CuIr₂Sr₂Si₃ (space group Amm2) by DFT-r2SCAN -> total magnetic moment 0.00 μB per formula unit
SrFe2Sn9 (space group P6/mmm) by DFT-PBE (remark: another spin order may be lower) -> total magnetic moment 4.36 μB per formula unit
Ga₃Zn₂Ge₅ (space group C2) by DFT-r2SCAN -> total magnetic moment 0.00 μB per formula unit
ZnMg₂Se₂S (space group Cmc2₁) by HSE06+D3 -> total magnetic moment 0.00 μB per formula unit
Al₃Be₃Sc₂YSi₃C₉ (space group P6₃) by DFT-r2SCAN -> total magnetic moment 0.00 μB per formula unit
LaB₂C₂ (space group P4/mbm) by r2SCAN+rVV10 -> total magnetic moment 0.00 μB per formula unit
LiPaRh2 (space group Fm-3m) by DFT-r2SCAN -> total magnetic moment 0.00 μB per formula unit
TaIrRuSe₆ (space group Pmn2₁) by r2SCAN+rVV10 -> total magnetic moment 0.00 μB per formula unit
VCs₃Ge₂O₇ (space group C2/c) by DFT-r2SCAN -> total magnetic moment 0.00 μB per formula unit
Rh₂Ce (space group Fd3̄m) by DFT-r2SCAN -> total magnetic moment 0.8 μB per formula unit
FeCu₃Cs₂O₄ (space group Ibam) by DFT-r2SCAN (remark: another spin order may be lower) -> total magnetic moment 5.0 μB per formula unit
Ni₂CsB₂ (space group P2₁/c) by DFT-r2SCAN -> total magnetic moment 0.00 μB per formula unit
Be₂BO₃Br (space group C2) by DFT-r2SCAN -> total magnetic moment 0.00 μB per formula unit
ScBeZnMgNaSe₅ (space group P1) by DFT-r2SCAN -> total magnetic moment 0.00 μB per formula unit
GaNiFe₂ (space group F4̄3m) by DFT-PBEsol -> total magnetic moment 4.76 μB per formula unit
TaHfBa₂O₆ (space group Fm3̄m) by r2SCAN+rVV10 -> total magnetic moment 0.00 μB per formula unit
CuAg₂AsSe₄ (space group I4̄2m) by DFT-r2SCAN -> total magnetic moment 0.00 μB per formula unit
TaMoTe2Se2 (space group P-3m1) by r2SCAN+rVV10 -> total magnetic moment 0.74 μB per formula unit
Mo4Mn6Fe7C5 (space group Cm) by DFT-PBE (remark: another spin order may be lower) -> total magnetic moment 0.79 μB per formula unit
PdAg₂Br₃Cl₃ (space group P31m) by DFT-r2SCAN -> total magnetic moment 0.00 μB per formula unit
pyrochlore Y₂Ge₂O₇ by r2SCAN+U -> total magnetic moment 0.00 μB per formula unit
C16 NiZr₂ (space group I4/mcm) by rVV10 -> total magnetic moment 0.00 μB per formula unit
Ta9MnFe10Sb10 (space group Pmm2) by DFT-r2SCAN (remark: the magnetic order is undecided) -> total magnetic moment 2.01 μB per formula unit
Ti2MnPt2CoAl2 (space group C2) by DFT-HSE06 (remark: not the ground state) -> total magnetic moment 2.0 μB per formula unit